With DFT-r2SCAN, we obtain for rhombohedral Mo$_{6}$Ni$_{7}$(20$\bar{2}$5) in R$\bar{3}$m, rhombohedral a γ$_{surf}$ of 2.78 J/m2.
With r2SCAN+rVV10, we obtain for the (001) surface of Sn(SCN)F in Pnma (ending in S over SnC) a γ$_{surf}$ of 0.14 J/m2.
With DFT-r2SCAN, we obtain for cubic MoZn$_{7}$(111) in Fm$\bar{3}$m, cubic a γ$_{surf}$ of 1.21 J/m2.
With DFT-r2SCAN, we obtain for orthorhombic NbNiSi(111) in Cmcm, orthorhombic a γ$_{surf}$ of 2.58 J/m2.
With DFT-r2SCAN, we obtain for the (110) surface of TcCoAl in I4mm a γ$_{surf}$ of 2.39 J/m2.
Calculations on trigonal Ga$_{2}$SeS(11$\bar{2}$0) in P3m1, trigonal with r2SCAN+rVV10 yield a γ$_{surf}$ of 0.44 J/m2.
Calculations on double perovskite bismuth nickel manganese oxide(010) in P2$_{1}$/c, monoclinic with r2SCAN+rVV10 yield a γ$_{surf}$ of 1.25 J/m2.
Calculations on the (001) surface of Al(TeO3)(OH) in P21/m with r2SCAN+D4 yield a γ$_{surf}$ of 0.36 J/m2.
With MS1, we obtain for the (100) surface of Ni2CuIn in I4/mmm (5.8 Å film) (remark: doubtful: it includes the strain energy of another functional's geometry) a γ$_{surf}$ of 1.61 J/m2.
Calculations on rhombohedral Ba$_{2}$PtCu(11$\bar{2}$0) in R3m, rhombohedral (6.7 Å film) with DFT-HSE06 (remark: doubtful: it includes the strain energy of another functional's geometry) yield a γ$_{surf}$ of 0.50 J/m2.
Calculations on post-perovskite CaPtO$_{3}$(001) with DFT-r2SCAN yield a γ$_{surf}$ of 1.74 J/m2.
With DFT-r2SCAN, we obtain for orthorhombic CuSiON(121) in Pmc2$_{1}$, orthorhombic (remark: may be polar) a γ$_{surf}$ of 1.84 J/m2.
Calculations on the (211) surface of Ba2InSbO6 in Fm-3m with DFT-r2SCAN yield a γ$_{surf}$ of 1.44 J/m2.
Calculations on hexagonal Sc$_{2}$SeS(11$\bar{2}$0) in P6$_{3}$/mmc, hexagonal (7.3 Å film) with DFT-PBEsol yield a γ$_{surf}$ of 1.20 J/m2.
With r2SCAN+rVV10, we obtain for cubic Ba$_{2}$PdTiO$_{6}$(110) in Fm$\bar{3}$m, cubic a γ$_{surf}$ of 1.54 J/m2.
Calculations on orthorhombic Y$_{3}$ZnN(100) in Pnma, orthorhombic with DFT-r2SCAN yield a γ$_{surf}$ of 1.36 J/m2.
Calculations on rutile niobium(IV) oxide(210) with DFT-r2SCAN yield a γ$_{surf}$ of 1.21 J/m2.
Calculations on orthorhombic InSbSe$_{3}$(001) in Pnma, orthorhombic (Se termination above Sb) with r2SCAN+rVV10 yield a γ$_{surf}$ of 0.19 J/m2.
With DFT-HSE06, we obtain for hexagonal LaZnSi(11$\bar{2}$0) in P$\bar{6}$m2, hexagonal (16.7 Å film) (remark: doubtful: it includes the strain energy of another functional's geometry) a γ$_{surf}$ of 1.35 J/m2.
With optB88-vdW, we obtain for the (101) surface of SrCa2Zn3 in P4/mmm (10.5 Å film) (remark: doubtful: it includes the strain energy of another functional's geometry) a γ$_{surf}$ of 0.83 J/m2.
With DFT-PBEsol, we obtain for orthorhombic Ca$_{2}$PdCuAl$_{4}$(010) in Amm2, orthorhombic (4.2 Å film) a γ$_{surf}$ of 1.24 J/m2.
Calculations on a (110) slab of orthorhombic Cu$_{2}$O (dicopper oxide) in Cmcm, orthorhombic (13.1 Å film) with SOGGA (remark: doubtful: it includes the strain energy of another functional's geometry) yield a γ$_{surf}$ of 0.23 J/m2.
Calculations on the (110) surface of antifluorite Mg2Ge in Fm-3m with r2SCAN+rVV10 yield a γ$_{surf}$ of 0.96 J/m2.
With r2SCAN+rVV10, we obtain for trigonal CaZn$_{2}$F$_{6}$(11$\bar{2}$0) in P$\bar{3}$1m, trigonal a γ$_{surf}$ of 0.78 J/m2.
Calculations on orthorhombic CaTbAlTe$_{4}$(111) in Pnma, orthorhombic with r2SCAN+rVV10 yield a γ$_{surf}$ of 0.56 J/m2.
With DFT-r2SCAN, we obtain for orthorhombic K$_{2}$HfO$_{3}$(100) in Cmcm, orthorhombic a γ$_{surf}$ of 0.51 J/m2.
With DFT-PBEsol, we obtain for the (100) surface of TbNi2B2C in I4/mmm (5.2 Å film) a γ$_{surf}$ of 2.46 J/m2.
With DFT-r2SCAN, we obtain for orthorhombic LaFe$_{5}$P$_{3}$(041) in Cmcm, orthorhombic a γ$_{surf}$ of 1.47 J/m2.
With DFT-r2SCAN, we obtain for cubic ScTaCo$_{6}$(100) in Fm$\bar{3}$m, cubic a γ$_{surf}$ of 2.14 J/m2.
With DFT-r2SCAN, we obtain for tetragonal La$_{2}$Ni$_{4}$CuSb$_{3}$(102) in P$\bar{4}$m2, tetragonal (no spin) a γ$_{surf}$ of 1.15 J/m2.
Calculations on trigonal LiScTe$_{2}$(10$\bar{1}$2) in P$\bar{3}$m1, trigonal with DFT-r2SCAN yield a γ$_{surf}$ of 0.37 J/m2.
Calculations on triclinic Ca$_{4}$LaBiTa$_{2}$O$_{12}$(011) in P1, triclinic with DFT-r2SCAN (remark: perhaps lowered by a distortion) yield a γ$_{surf}$ of 1.17 J/m2.